Simulation summary

Sr2AuC (space group Cmcm) by MACE-MPA-0 (machine-learned potential) -> cell volume V (Z = 4) 424.7 Å³
rhombohedral SrZrO3 (space group R3m) by PBE -> volume of the unit cell (hexagonal axes, Z = 3) 217.6 Å³, volume per atom 14.51 Å³
HfCo2Cu (space group P4/mmm) by BEEF-vdW -> conventional cell volume (4 atoms) 52.95 Å³
orthorhombic BaAu2SnS4 (space group C2221) by r²SCAN+rVV10 -> conventional cell volume 807.7 Å³, number of atoms in the cell 32
YPt3O6 (space group Cmmm) by PBEsol -> volume of the conventional unit cell 242.6 Å³, number of formula units Z 2
trigonal GeC (space group P3m1) by HSE06 -> volume of the unit cell 331.9 Å³, number of formula units Z 14
monoclinic Ag2GeS3 (space group Cc) by r²SCAN+rVV10 -> unit-cell volume (24 atoms) 504.2 Å³, volume per atom 21.01 Å³
tetragonal Cs3RbBa4As2Sb2 (space group I4mm) by PBEsol -> unit-cell volume 1118 Å³, number of formula units Z 2, volume per atom 46.58 Å³
cubic LaIr4Sb12 (space group Im-3) by r²SCAN+rVV10 -> unit cell volume 824.2 Å³, number of formula units Z 2
cubic RbAlO2 (space group Fd-3m) by RPBE -> cell volume 551.7 Å³, number of formula units Z 8, volume per atom 17.24 Å³
trigonal TaSiC2 (space group P3m1) by PET-OMat-S (machine-learned potential) -> volume of the unit cell 98.98 Å³, number of atoms in the cell 8
tetragonal KAgO (space group I4/mmm) by PBEsol -> conventional cell volume (24 atoms) 518.9 Å³, volume per atom 21.62 Å³
HfZrO4 (space group I41/a) by SevenNet-l3i5 (machine-learned potential) -> unit cell volume 276.4 Å³, number of atoms in the cell 24, volume per atom 11.52 Å³
orthorhombic InAlAsSb (space group Pmm2) by BLYP+D3(BJ) -> cell volume 114.9 Å³, number of formula units Z 1
trigonal TiNi2P2 (space group P-3m1) by r²SCAN+rVV10 -> cell volume V (Z = 1) 65.70 Å³
B2 NiAl (space group Pm-3m) by PBE -> unit cell volume 24.23 Å³, number of atoms in the cell 2
orthorhombic Cs2AgVS4 (space group Fddd) by PBE -> cell volume (64 atoms) 2097 Å³, volume per atom 32.76 Å³
monoclinic Li2Mn(SO4)2 (space group P21/c) by HSE06 -> unit cell volume (Z = 2) 319.8 Å³
tetragonal ZnSe (space group P42/mnm) by PBEsol -> conventional cell volume 188.9 Å³, number of formula units Z 4
monoclinic Li6NBr3 (space group C2/m) by PBE -> volume of the conventional unit cell (Z = 2) 379.5 Å³
Tl3PS4 (space group Pnma) by PBE -> unit cell volume (32 atoms) 942.7 Å³
rhombohedral Al2MoO6 (space group R3) by r²SCAN -> conventional cell volume (hexagonal axes, Z = 3) 277.3 Å³
rhombohedral Pb3Bi2Te6 (space group R-3m) by r²SCAN+rVV10 -> unit cell volume (hexagonal axes) 1139 Å³, number of atoms in the cell 33, volume per atom 34.52 Å³
CaPd3B (space group P4mm) by r²SCAN+rVV10 -> unit cell volume 76.91 Å³, number of atoms in the cell 5, volume per atom 15.38 Å³